Simulation summary

DFT-HSE06 predicts that Ba3ZnP2O (#123) (at a pressure of 4.5 GPa) has a volume of 28.4 Å³/atom.

DFT-HSE06 gives Bi2MnTeO8 (#65) a sizes of the largest moments within atomic spheres (Mn) of 3.39 μB and a sizes of the largest moments within atomic spheres (O) of 0.21 μB.

DFT-r2SCAN gives Ba2NiAsN (P4/mmm) an electrons per atom (filled shells, Ba 5p) of 6.0, a band centre from the Fermi level (filled shells, Ba 5p) of -13.46 eV, an electrons per atom (filled shells, Ni 3d) of 8.6, a band centre from the Fermi level (filled shells, Ni 3d) of -2.14 eV, an electrons per atom (filled shells, As 4s) of 1.8 and a band centre from the Fermi level (filled shells, As 4s) of -9.49 eV.

DFT-r2SCAN predicts that Ag7MgF12 (#148) has a states at the Fermi level per eV per atom of its element (Ag 4d) of 0.55 and a states at the Fermi level per eV per atom of its element (F 2p) of 0.15.

r2SCAN+rVV10 gives ordered Hf0.25Zr0.75Se2 (#166) a mean Bader basin volume (Hf) of 13.1 Å³, a mean Bader basin volume (Zr) of 13.2 Å³ and a mean Bader basin volume (Se) of 32.7 Å³.

DFT-r2SCAN predicts that Sc4RuAl3 (P4/mmm) has a volume of 18.5 Å³/atom.

DFT-r2SCAN gives U4TiO4Se4 (#12) a volume of 20.3 Å³/atom.

DFT-r2SCAN predicts that La6In5Bi (#71) has a resistivity times mean free path along worst axis of 24.5 ×10⁻¹⁶ Ω m².

DFT-r2SCAN predicts that Bi6NpO12 (#148) has a volume of 16.3 Å³/atom.

DFT-r2SCAN gives LaPdCu4 (#187) a quadrupole coupling size (Pd) of 97.6 MHz and a highest NQR line (Pd) of 29.3 MHz.

DFT-PBEsol gives Al(Si) in Ag3SiTe4 (#121) (1-in-5 replacement) a density of states within about 0.4 eV of the Fermi level of 0.485 states/eV per atom.

DFT-r2SCAN predicts that FeNiPd4 (C2/m) has a formation energy of -0.08 eV/atom.

r2SCAN+U gives Cr2VO5 (#141) a rms displacement along one axis at 0 K (Cr) of 0.038 Å, a rms displacement along one axis at 0 K (V) of 0.035 Å and a rms displacement along one axis at 0 K (O) of 0.056 Å.

r2SCAN+U and PBEsol+U predicts that stibivanite-2O (VSb2O5) has a static dielectric constant of 11.1.

DFT-r2SCAN predicts that NbRhPt (#63) has a volume of 15.5 Å³/atom.

GAM predicts that CsSrCO3F (P-6m2) (remark: doubtful: it includes the strain energy of another functional's geometry) has a formation energy of -2.32 eV/atom.